Computed values

compound	symmetry	case	functional	remark	result
LiLuPdGe	F-43m	-	DFT-HSE06	-	theoretical VBM–CBM gap 0.56 eV
(100) RhPt2Zn surface	I4/mmm, no. 139	3.8-Å-thick slab	DFT-r2SCAN	-	average nearest-neighbor distance 2.632 Å; vertical distance between the film's topmost and bottommost nuclei 2.190 Å; shortest interatomic distance d_min 2.624 Å
LiV3Cl8	R-3m, no. 166	-	r2SCAN+U+rVV10	-	ħω_p 0.38 eV; √⟨v_F²⟩ 0.79 ×10⁵ m/s; bulk resistivity × electron mean free path 300 ×10⁻¹⁶ Ω m²; ω_p,min 0.27 eV; maximum plasma frequency 0.42 eV; ρλ product along the best axis 259 ×10⁻¹⁶ Ω m²
Hg11Ga4As4Br16	C2/m, no. 12	-	r2SCAN+rVV10	-	distance between the nearest gallium and bromine atoms 2.30 Å; distance between the nearest mercury and arsenic atoms 2.47 Å; first-neighbor distance r(Hg–Hg) 2.59 Å
Zr4O	Cmce	-	DFT-r2SCAN	-	Im ε_inter at ħω = 3 eV 13; Im ε_inter at ħω = 5 eV 8.4
InGa2Al3As6	P3m1, no. 156	uniaxially strained by +1.6% along [11-20], zero transverse strain	AK13	-	effective mass of electrons 0.21 m₀
FeAs2 (iron diarsenide)	Pnnm, no. 58	arsenic-site carbon, optimal growth conditions for forming the defect	r2SCAN with HSE06 band edges	further charges may be stable	E_f(q = +2, E_F = E_VBM) 2.27 eV; E_f(q = +1, E_F = E_VBM) 2.76 eV; E_f(q = 0, E_F = E_VBM) 3.38 eV; E_f(q = -1, E_F = E_VBM) 4.65 eV
Ga3N2As	P3m1	-2% biaxial strain in the (10-10) plane	PET-MAD-S 1.6 (machine-learned potential)	-	lowest zone-center optical phonon frequency (negative if imaginary) 35.99 cm^-1